crystal; space group; method; mean Bader charge (Rb) [e]; mean Bader charge (Tl) [e]; mean Bader charge (Ca) [e]; mean Bader charge (Cl) [e]
rubidium thallium calcium chloride (RbTlCaCl4); No. 107; r2SCAN+rVV10; 0.88; 0.79; 1.57; -0.81